Within r2SCAN meta-GGA, BaPt2P3 (space group P21/c) is found to have a stiffness matrix element C44 of 35.6 GPa, a stiffness matrix element C55 of 74.3 GPa, a stiffness matrix element C66 of 44.0 GPa, a stiffness matrix element C15 of 35.8 GPa, a stiffness matrix element C25 of 17.9 GPa and a stiffness matrix element C35 of 10.5 GPa.

orthorhombic Gd3SbO7 (space group #63) was studied in r2SCAN meta-GGA, where its stiffness matrix element C44 equals 102 GPa, its stiffness matrix element C55 equals 91.9 GPa and its stiffness matrix element C66 equals 83.6 GPa.